First-principles data

ZnSbF7 (Imma), holes / r²SCAN with spin–orbit coupling / Seebeck coefficient α for a doping density of 1e+18/cm³ at 600 K 710 μV/K / Seebeck coefficient α for a doping density of 1e+19/cm³ at 600 K 512 μV/K / Seebeck coefficient α for a doping density of 1e+20/cm³ at 600 K 316 μV/K / Seebeck coefficient α for a doping density of 1e+21/cm³ at 600 K 133 μV/K
InAlO3 (P6_3/mmc) / DFT-r2SCAN / volume per atom 11 Å^3/atom
Hf3PdCu2Al3 (P-62m) / DFT-r2SCAN / ω_p 2.90 eV / Fermi velocity v_F (rms) 3.82 ×10⁵ m/s / resistivity–mean free path product (ρλ) 23.5 ×10⁻¹⁶ Ω m² / minimum plasma frequency 2.03 eV / maximum plasma energy ħω_p 4.12 eV / figure of merit ρλ along the optimal transport axis 12.6 ×10⁻¹⁶ Ω m²
Rh2CdGa (P4/mmm) / DFT-r2SCAN / optical absorption per unit volume of a small spherical particle in water between 400 and 700 nm 18 μm²/μm³ / optical absorption per unit volume of a small spherical particle in water between 700 and 1350 nm 6.7 μm²/μm³
Cs2SeBr2F4 (I4/mmm) / r²SCAN+rVV10 / 2p orbital population per F atom (occupied states) 5.5 / band center ε_2p − E_VBM of occupied F states -4.07 eV
CaHfTi2O7 (P-1), Li on Ca's site, site 2i at 0.0 0.25 0.01, in the growth that favours it most / r²SCAN with HSE06 band edges / formation energy E_f of the defect with charge +2 for a Fermi level at the top of the valence band -0.32 eV / formation energy E_f of the defect with charge +1 for a Fermi level at the top of the valence band 0.75 eV / formation energy E_f of the defect with charge -1 for a Fermi level at the top of the valence band 3.00 eV
substitutional Bi on the Ge site at the GaAs/Ge(110) interface, 1.46×10¹⁴ atoms/cm² / DFT-r2SCAN / E(Ge site, interior of Ge) − E(main interface site) 0.00 eV / energy on the substitutional site in the fourth atomic layer of Ge relative to the main interface site 0.00 eV / energy difference ΔE (substitutional site in the 2nd Ge atomic plane minus main interfacial site) 0.00 eV / energy of the substitutional solute in the first atomic layer on the Ge side, relative to the primary interface site 0.00 eV
Y8As4S3 (C2/m), (001) surface / r²SCAN+rVV10 / specific surface energy 0.9 J m-2